YMg$_{2}$SnN (P4/mmm) was studied in DFT (r2SCAN), where its electronic density of states N(E$_{F}$) with SO coupling equals 0.03 per eV per atom.